Simulation summary

We ran r²SCAN+rVV10, against HSE06's band edges on H in an interstitial position in Li<sub>9</sub>Ag<sub>3</sub>As<sub>4</sub> (I-42m) and found that its depth of the donor charge transition level from the CBM is 1.07 eV, its acceptor CTL w.r.t. VBM is 0.01 eV, its depth ΔE of the deepest defect level from the closer of E<sub>c</sub> and E<sub>v</sub> is 0.01 eV and its H⁺ interstitial formation energy at the valence band edge is 1.64 eV. We ran rev-vdW-DF2 on Si<sub>5</sub>C<sub>3</sub> (R3m) and found that its density of states N(E) averaged over approximately E<sub>F</sub> ± 0.2 eV is 0.165 states/eV per atom. We ran r²SCAN + spin-orbit coupling on negative charge carriers (e⁻) in Ti<sub>2</sub>Pt<sub>2</sub>InSb (I-42d) (remark: The undoped crystal's own electrons and holes change the coefficient by 10 μV/K or more up to 10¹⁸ per cm³ at 600 K and up to 10¹⁹ at 900 K, and the second set's often at heavier doping and lower temperature too. Those values, of which some even have their sign reversed, hang on the gap, and on giving electrons and holes the same relaxation time) and found that its maximum PF/τ at room temperature is 18 ×10¹⁰ W/(m K² s), its maximum PF/τ at 600 K is 32 ×10¹⁰ W/(m K² s) and its maximum PF/τ at 900 K is 37 ×10¹⁰ W/(m K² s). When strontium hydride bromide (001) grown on lithium orthotantalate (001) is calculated with r²SCAN+rVV10 with HSE06 band edges, the valence band offset of SrHBr with respect to Li<sub>3</sub>TaO<sub>4</sub> is 1.59 eV and the conduction band offset of SrHBr with respect to Li<sub>3</sub>TaO<sub>4</sub> is 0.211 eV.